First-principles data

crystal; symmetry; method; result
VTiSi; P4/nmm; DFT (LDA); "unit cell volume (Z = 2) 82.55 Å³; volume per atom 13.76 Å³"
Bi4Cd3MgK2; P-4m2; r2SCAN+rVV10; "unit cell volume 315.6 Å³; number of formula units Z 1"
CdAuLa2Si2; P-6m2; DFT (r2SCAN); "unit cell volume 145.8 Å³; number of formula units Z 1; volume per atom 24.30 Å³"
PaLuAsTe2; Cmcm; DFT (r2SCAN); "unit cell volume 582.0 Å³; number of formula units Z 4"
ZrCl; R-3m; DFT (PBE); "unit cell volume (hexagonal axes) 307.4 Å³; number of atoms in the cell 12"
SnSiO4; I41/amd; SevenNet-0 (machine-learned potential); "unit cell volume (24 atoms) 265.8 Å³; volume per atom 11.08 Å³"
ordered RuSi0.5Ge0.5; P2_1; HISS; "unit cell volume 105.9 Å³; number of atoms in the cell 8; volume per atom 13.24 Å³"
Mg6S4TeSe; R3; DFT (PBEsol); "unit cell volume (hexagonal axes) 886.6 Å³; number of formula units Z 3; volume per atom 24.63 Å³"
YNdCa2Li2F12; Pc; r2SCAN0; "unit cell volume 415.8 Å³; number of atoms in the cell 36"
ZnCdMg2S4; P-4m2; PET-OMat-S+D3(BJ) (machine-learned potential); "unit cell volume 177.8 Å³; number of formula units Z 1"
InHf2C MAX phase; P6_3/mmc; rev-vdW-DF2; "unit cell volume (8 atoms) 140.0 Å³; volume per atom 17.50 Å³"
ZrHfY4N6; C2/m; r2SCAN+SOC; "unit cell volume 324.1 Å³; number of formula units Z 2"
GaNa4I3Cl2; Cm; DFT (r2SCAN); "unit cell volume 596.6 Å³; number of atoms in the cell 20"
YNa2AsO4; P2/m; DFT (r2SCAN); "unit cell volume 103.4 Å³; number of atoms in the cell 8"
Pd2Se3; Pmmn; DFT (r2SCAN); unit cell volume (10 atoms) 249.1 Å³
beta-Ti; -; DFT (LDA); "unit cell volume 31.68 Å³; number of atoms in the cell 2"
MnSn2; I4/mcm; MS2; "unit cell volume (Z = 4) 239.8 Å³; volume per atom 19.98 Å³"
ordered HgTe0.8S0.2; R3m; r2SCAN+rVV10; "unit cell volume (hexagonal axes) 984.9 Å³; number of atoms in the cell 30"
MgBCH; Pca21; DFT (r2SCAN); "unit cell volume 153.1 Å³; number of atoms in the cell 16; volume per atom 9.570 Å³"
Ti2OSe2; P-1; r2SCAN+rVV10; "unit cell volume (80 atoms) 1407 Å³; volume per atom 17.59 Å³"
GaNb3C2; P6_3/mmc; DFT (r2SCAN); unit cell volume (Z = 2) 160.2 Å³
Ca2ZrTiO6; I4/m; SevenNet-l3i5 (machine-learned potential); "unit cell volume 250.8 Å³; number of atoms in the cell 20; volume per atom 12.54 Å³"
MnNaKSi4O10; P-1; r2SCAN+U; unit cell volume (34 atoms) 474.3 Å³
AuHf4C2N; R-3m; DFT (PBEsol); "unit cell volume (hexagonal axes, Z = 3) 333.8 Å³; volume per atom 13.91 Å³"